Simulation summary

When hydrogen at an interstitial site (H_i) in Co5Si (P-3m1) is calculated with DFT (r2SCAN), the single-atom hydrogen binding energy in the host is -2.11 eV and the ΔV_rel(H_i) is -8.9 Å³.